Computed values

crystal	symmetry	system	theory	remark	result
Pt3ScO6	Cmmm, no. 65	-	r2SCAN meta-GGA	-	formation energy from the elements -1.3 eV atom⁻¹
MgHfYAg	P4mm, no. 99	using the MgHfZrAg cell parameters	HSE06 hybrid DFT	-	density of states N(E) averaged over approximately EF ± 0.2 eV 0.798 states/eV per atom; average Fermi velocity 3.654 10⁵ m/s
PdBr2 (palladium dibromide)	C2/c, no. 15	-	r2SCAN+rVV10	-	CBM effective mass 0.69 m0
SrCu2GeSe4	Ama2, no. 40	Li dopant on a Sr site, Δμ at the growth limit of lowest defect ΔHf	r2SCAN with HSE06 band edges	-	midgap formation energy 0.54 eV
K4OBrCl	Cmcm, no. 63	-	r2SCAN+rVV10	-	average Bader charge of K 0.81 e; average Bader charge of O -1.51 e; average Bader charge of Br -0.85 e; average Bader charge of Cl -0.88 e
Hf4AlP	P4/mcc, no. 124	-	r2SCAN meta-GGA	-	density 11.34 g/cc; formation energy with respect to competing phases 43 meV per atom; D(EF) 0.39 per eV per atom
Rb2Na3ReO6	C2/m, no. 12	Ba dopant on a Rb site	DD-RSH-CAM	further charges may be stable	ε(+/0) − Ev 3.71 eV; Ec − ε(+/0) 1.52 eV
CaCoF5	C2/m	-	r2SCAN+U	-	average Bader charge of Ca 1.72 e; average Bader charge of Co 2.03 e; average Bader charge of F -0.75 e
Sb(0001) on Mo-ended Mo3Si(110) (A15 structure)	-	-	r2SCAN+rVV10	-	ideal work of separation 3.40 J m⁻²; effective work of adhesion min(W_sep, 2γ_metal) 0.60 J m⁻²; wetting angle 0 deg; interface distance d_int 0.97 Å
GeO (germanous oxide)	Pca21, no. 29	evaluated at temperature T = 300 K	r2SCAN+rVV10	-	κ-weighted median phonon group velocity for transport along the least conductive direction 1.4 km s⁻¹; median relaxation time of heat-carrying phonons along the lowest-κ direction 57 ps
Be3GePN5	P-4	-	HSE06 hybrid DFT	-	theoretical minimum direct energy gap 4.96 eV; theoretical SOC-corrected band gap 4.91 eV
Ca2ZnP2	Cmc21, no. 36	-	phonons at Γ and the response to a field (r2SCAN+rVV10)	-	relative permittivity εr (static, AMSET input) 15.5; effective polar phonon energy 39 meV